Calculated properties

Crystal & Symmetry & System & Theory & Remark & Result \\
\hline
CuGaAl$_{4}$ & I4$_{1}$/amd, #141 & - & r²SCAN & - & Al 3p orbital occupancy per atom 2.0; occupied Al 3p band centre relative to E$_{F}$ -4.13 eV \\
UP2O8Cl & C2/m & - & r²SCAN & - & nearest-neighbour bond length d(P–O) 1.52 Å; nearest-neighbour bond length d(O–Cl) 1.94 Å; nearest-neighbour bond length d(U–O) 2.14 Å \\
Sc2Mg3Zr & P4/mmm & - & r²SCAN & - & worst-axis ρ$_{0λ}$ 27.1 ×10⁻¹⁶ Ω m²; transport spin polarisation 12 % \\
Sr3LaCr2O8 & Amm2 & - & r²SCAN+U & - & dE_g/dP -7.5 meV/GPa; calculated hydrostatic deformation potential of the gap (dE_g/dlnV) 1.13 eV; d ln M/d ln V 0.27; bulk modulus under hydrostatic loading 151 GPa \\
CsZnInF$_{6}$ & P312, #149 & - & LDA & - & formation energy from the elements -2.7 eV/atom \\
LaSbO4 & I41/a & - & r²SCAN & - & ab-plane effective electron mass 0.51 m_0; electron m* (∥ c) 0.52 m_0 \\
SnS$_{2}$/BiI$_{3}$ vdW heterojunction & - & - & r²SCAN+rVV10 & - & interlayer binding energy 10.11 meV/Å²; interlayer distance d 3.607 Å; interfacial dipole step ΔV 0.032 eV \\
La2O3 & P-3m1 & F migration by the vacancy mechanism, hexagonal, on O's site, paired with a vacancy of O, charge +3 & HSE06 & The guest and the vacancy have formal charges of one sign, so they may repel, and be kept together only by the definition & ΔE$_{m}$ for migration in the (0 0 1) plane 0.56 eV; highest solute-jump saddle-point energy E$_{sp}$ 0.46 eV \\
NiPdAl$_{2}$ & P4/mmm, #123 & - & r²SCAN & - & rigidity modulus 71.0 GPa; elastic modulus (E) 187 GPa; Poisson's ratio ν 0.32; density 7.01 g cm⁻³; bulk modulus under hydrostatic loading 174 GPa; universal anisotropy index (5G_V/G$_{R}$ + K$_{V}$/K$_{R}$ − 6) 1.5 \\
Zn$_{2}$GeS$_{4}$ & I$\bar{4}$2m, #121 & - & r²SCAN & - & hydrogenic donor ionization energy E$_{D}$ 70.7 meV; donor Bohr radius 12.3 Å; static relative permittivity ε$_{r}$ screening a point charge 8.3 \\
MgCd$_{2}$O$_{3}$ & P$\bar{3}$m1, #164 & - & r²SCAN50 & - & calculated smallest valence-to-conduction band gap at the same k-point 5.230 eV \\
BaMn$_{2}$O(PO$_{4}$)$_{2}$ & C2, #5 & Ba diffusion via vacancies, ion charge: 2, path: the easiest & r²SCAN+U on a learned potential's paths & - & diffusion barrier 2.13 eV \\
Ra$_{3}$Bi$_{2}$O$_{6}$ & I4/mmm, #139 & - & r²SCAN & - & formation energy from the elements -2.1 eV/atom \\
Mo$_{2}$Fe$_{3}$Si & P6$_{3}$/mmc, #194 & - & r²SCAN & - & avg. Bader charge (Mo) 0.41 e; avg. Bader charge (Fe) -0.12 e; avg. Bader charge (Si) -0.47 e \\
ilmenite-type TiSnO$_{3}$ & - & Sn$_{i}$, optimal growth conditions for forming the defect & r²SCAN+rVV10 with HSE06 band edges & further charges may be stable & formation energy E$_{f}$ of the defect with charge +1 for a Fermi level at the top of the valence band 1.14 eV \\
CuV(PO$_{4}$)$_{2}$ & P2$_{1}$/m, #11 & temperature: 300 K & r²SCAN & - & lattice thermal conductivity 6.6 W m⁻¹ K⁻¹; lattice thermal conductivity κ$_{l}$ in the absence of isotopic disorder 6.6 W m⁻¹ K⁻¹; lattice thermal conductivity of a polycrystal with 100 nm grains 4.3 W m⁻¹ K⁻¹; lattice heat diffusivity 2.8 mm²/s; C$_{V}$ per unit volume 2.40 MJ/(m³ K); heat-capacity-weighted anharmonic linewidth-to-frequency ratio in percent 1.7 \\
NiAs-type scandium monotelluride & P6$_{3}$/mmc, #194 & under uniaxial strain of -1% in the [1$\bar{1}$00] direction & PET-MAD-S 1.6 (machine-learned potential) & - & lowest optical-branch frequency at the BZ center (negative for an imaginary mode) 119.5 cm^-1 \\
calcium magnesium oxide & Pnma, #62 & - & r²SCAN & - & V/N 12 Å3/atom \\
Cr3Si & Fm-3m & - & r²SCAN+rVV10 & doubtful & net magnetization 0.5 μB per atom \\
Ba2AuP & Fm-3m & - & PBEsol & - & lowest optical-branch frequency at the BZ center (negative for an imaginary mode) 63.61 cm^-1; birefringence (n$_{e}$ − n$_{o}$) 0.000 \\
Y2Mg3In & Fmmm & - & r²SCAN & - & mean atoms-in-molecules (AIM) basin volume for Y 21.5 Å³; mean atoms-in-molecules (AIM) basin volume for Mg 15.2 Å³; mean atoms-in-molecules (AIM) basin volume for In 47.6 Å³ \\
SrFeTeO$_{6}$ & P$\bar{3}$1c, #163 & - & r²SCAN+U shifted to the HSE06 gap & - & calculated energy difference ΔE (absorption onset minus band gap) 0.12 eV; photon energy hν at the 10 per micron onset of direct absorption 1.91 eV; direct absorption coefficient at 589 nm 8.5 per μm; ideal solar cell efficiency for a 0.5 μm thick absorber with direct absorption only 22.2 % \\
Pm-3m YbIn(110) on P6222 NbSi2(10-10) & - & - & r²SCAN+rVV10 & - & ideal work of separation (W$_{sep}$) 2.41 J m⁻²; shortest nearest-neighbour distance across the interface 2.66 Å; CPD -0.78 eV \\
HfZrMoCo & P4mm, #99 & - & PBEsol & without LO-TO splitting & top zone-centre optical mode 209 cm^-1 \\